Calculations on CsSrBr3 (Pnma) with PBEsol, at the ground state's structure yield an estimated energy separation from the Ce³⁺ 5d state to the conduction band minimum of 1.52 eV.